Computed values

Within PET-OMat-S (machine-learned potential), Ga3Sn (No. 221) is found to have a unit cell volume (4 atoms) of 86.59 Å³.
Within r²SCAN, Sr2EuPtO6 (No. 14) is found to have a unit cell volume (Z = 2) of 281.4 Å³ and a volume per atom of 14.07 Å³.
Zn2SnSiAs4 (I-4) was studied in GGA-PBEsol, where its unit cell volume (16 atoms) equals 370.8 Å³.
La3GaC (No. 12) was studied in GGA-PBEsol, where its unit cell volume (Z = 4) equals 500.9 Å³.
Within r2SCAN+rVV10, SrLaNbO4 (No. 107) is found to have a unit cell volume (Z = 2) of 204.3 Å³.
TiTe2 (titanium ditelluride) (No. 163) was studied in r2SCAN+rVV10, where its unit cell volume equals 2260 Å³ and its number of atoms in the cell equals 78.
In2AlGaP2Sb2 (No. 8) was studied in HSE, where its unit cell volume equals 434.1 Å³, its number of formula units Z equals 2 and its volume per atom equals 27.13 Å³.
Within HSE06+D3, stibioclaudetite (SbAsO3) (No. 14) is found to have a unit cell volume (20 atoms) of 310.0 Å³.